Calculated properties

ZrO2 (zirconia) (No. 12) / SevenNet-l3i5 (machine-learned potential) / unit-cell volume 369.2 Å³ / number of formula units Z 8